At the r²SCAN level, ordered In0.5Al0.5N (P-6m2, hexagonal) shows a unit cell volume (4 atoms) of 50.43 Å³.